DFT results

With r2SCAN+rVV10, we obtain for Li3Br3(ClO2)2 [C2] a formation energy per atom of -0.79 eV atom⁻¹.